Simulation summary

KSeO4 (space group P-1, triclinic), +0.75% uniaxial strain along [100] by r2SCAN → energy relative to the unstrained cell -0.010 meV/atom, uniaxial stress, positive in tension 0.119 GPa
bixbyite In2O3 (space group Ia-3), Sn on In's site next to Zr on In's site by r2SCAN → binding energy (positive if they attract) (Sn_In(+1) + Zr_In(+1) → Sn_In–Zr_In(+2)) -0.32 eV
Mg7Si8O22(O2) (space group C2/m, monoclinic), negative charge carriers (e⁻) by HSE06 with spin–orbit coupling → Seebeck coefficient at 600 K (doping 1e+18 per cm³) -686 μV/K, Seebeck coefficient at 600 K (doping 1e+19 per cm³) -487 μV/K, Seebeck coefficient at 600 K (doping 1e+20 per cm³) -287 μV/K, Seebeck coefficient at 600 K (doping 1e+21 per cm³) -72 μV/K
La3PbC (space group Pm-3m) by r2SCAN → energy of formation -0.58 eV per atom
Ti8CO3 (space group C2/m) by r2SCAN → energy of formation -1.68 eV per atom
P63/mmc Zr2N2S(0001) on I-42d AgAlS2(110) by r²SCAN+rVV10 → work of separation 0.99 J/m², shortest distance across 1.87 Å, interface dipole -0.99 eV
Zn6As5 (space group R-3c, rhombohedral) by r2SCAN → states at the Fermi level 0.39 per eV per atom
TiTa6Mo5 (space group Cmmm, orthorhombic) by r2SCAN → states at the Fermi level 0.91 per eV per atom